Computed values

Calculations on the Zr$_{2}$Cu$_{2}$Si$_{2}$AsP (101) surface (P4mm) (top layer half a plane of As, then P) with r2SCAN yield a work function of 5.36 eV.
Calculations on the (0001) surface of YHg2 (P6/mmm) (ending in Y over 2 Hg) with r2SCAN yield a work function of 2.71 eV.
Calculations on the GdAl (001) surface (Cmcm) (top layer Al, then Gd$_{2}$Al) with r2SCAN yield a work function of 4.15 eV.
Calculations on a (10$\bar{1}$0)-cut slab of Zr$_{6}$AlAs$_{2}$ (thickness: approx. 13 Å, indexing: ordered cell, substitution: Hf for outermost Zr) with LDA yield a work function of 3.89 eV.